Simulation summary

When PtAg₂Au₅ (Pbam, orthorhombic) is calculated with DFT (r2SCAN), the orbital-resolved DOS at E_F for Pt 5d (eV⁻¹ per Pt atom) is 0.37, the orbital-resolved DOS at E_F for Ag 4d (eV⁻¹ per Ag atom) is 0.069 and the orbital-resolved DOS at E_F for Au 5d (eV⁻¹ per Au atom) is 0.076.